Calculated properties

Within r2SCAN + spin-orbit coupling, VFeCoRu in #47 is found to have a Co orbital magnetic moment (spin quantization axis along b) of 0.054 Bohr magnetons and a Co orbital moment for magnetization along the a axis of 0.058 Bohr magnetons.
TaCo₂Au in #123 was studied in r2SCAN + spin-orbit coupling, where its orbital moment of Co for c-axis magnetisation equals 0.071 Bohr magnetons and its Co orbital moment for magnetization along the a axis equals 0.059 Bohr magnetons.
chromium tantalate (CrTaO₄) in #65 was studied in r2SCAN + spin-orbit coupling, where its orbital moment of Cr for c-axis magnetisation equals -0.034 Bohr magnetons.
Y₂Ni₂Pt₅Cu in #127 was studied in r2SCAN + spin-orbit coupling, where its orbital moment of Cu for c-axis magnetisation equals 0.000 Bohr magnetons.
Within r2SCAN + spin-orbit coupling, Ir₂CrAl in #139 is found to have a Cr orbital moment for magnetization along the a axis of 0.065 Bohr magnetons.
Within r2SCAN + spin-orbit coupling, YCo₂GeP in #107 is found to have an orbital moment of Co for c-axis magnetisation of 0.025 Bohr magnetons.
InVF₆ in #148 was studied in r2SCAN + spin-orbit coupling, where its orbital moment of V for c-axis magnetisation equals -0.028 Bohr magnetons and its V orbital moment for magnetization along the a axis equals -0.039 Bohr magnetons.
Within r2SCAN + spin-orbit coupling, YMnCoB₂ in #119 is found to have an orbital moment of Co for c-axis magnetisation of 0.016 Bohr magnetons and a Co orbital moment for magnetization along the a axis of 0.018 Bohr magnetons.